Computed values

formula & space group & functional & reflectivity at 450 nm [%] & reflectivity at 550 nm [%] & reflectivity at 633 nm [%] & reflectivity at 650 nm [%] \\
\hline
Mg3AuAl3Si2 & P-62m & DFT (r2SCAN) & 60 & 57 & 63 & 62 \\
Zr7Ru3 & P63mc & DFT (r2SCAN) & 59 & 61 & 60 & 60 \\